Simulation summary

r2SCAN predicts that CrTi4N5 (I4/mmm) has a Cr local moment of 2.29 μB. r²SCAN+rVV10 gives VMo2Se2S4 (P3m1) a V local moment of 0.97 μB. r2SCAN gives Rh6PtSn (C2/m) a Pt local moment of 0.11 μB. r2SCAN predicts that Na3Cr2PuS6 (C2/m) has a Cr local moment of 2.89 μB and a Pu local moment of 4.66 μB. r²SCAN+rVV10 gives C9H16ClCuNO8 (P-1) a Cu local moment of 0.71 μB.